{"compound": "HfSb", "space_group": "Cmcm", "method": "r2SCAN", "calculated band gap Eg [eV]": 0.00}
{"compound": "NdPt3B2", "space_group": "P6/mmm", "method": "r2SCAN", "remark": "4f moments left out; the magnetic order is undecided", "magnetic moment [μ_B/atom]": 0.05}
{"compound": "ordered W0.5Mo0.5Se2", "space_group": "Pmma, No. 51", "system": "+3% biaxial strain parallel to (100), zero out-of-plane strain", "method": "PBE+D3(BJ)", "static dielectric constant κ": 14.1}
{"compound": "B2NU2", "space_group": "P-6m2, No. 187", "method": "r2SCAN", "magnetic moment [μ_B/atom]": 0.56}